Simulation summary

Formula & Symmetry & Functional & Magnetization due to electron spin [T] \\
\hline
monoclinic CrCs2SSe2 & C2/c & r2SCAN + spin-orbit coupling & 0.12 \\